According to r²SCAN, PtCu5Zn3 [Imm2] has a phonon-limited resistivity at 300 K along the best direction in r2SCAN of 5.92 μΩ cm, a ratio of the highest to the lowest resistivity by direction in r2SCAN of 1.33, a phonon-limited resistivity at 77 K by Ziman's formula in r2SCAN of 1.24 μΩ cm, a rise of the phonon-limited resistivity with temperature at 300 K in r2SCAN of 0.352 % per K, a Drude lifetime of the electrons at 300 K of 12.7 fs and a plasma energy in r2SCAN of 7.56 eV.

At the r²SCAN level, epsilon-Ag3Sn [Pmmn] shows a phonon-limited resistivity at 300 K along the best direction in r2SCAN of 8.04 μΩ cm.